Simulation summary

r2SCAN+rVV10 predicts that PtSn3S3Se5 in #156 has a conventional cell volume (Z = 1) of 285.8 Å³ and a volume per atom of 23.82 Å³.
DFT (LDA) gives NaCl-type CaS a conventional cell volume of 172.4 Å³ and a number of formula units Z of 4.
DFT-r2SCAN gives Gd2S3-type Sc2O3 a conventional cell volume of 207.0 Å³ and a number of atoms in the cell of 20.
DFT (LDA) gives CrHfN2 in #187 a conventional cell volume (4 atoms) of 38.30 Å³ and a volume per atom of 9.575 Å³.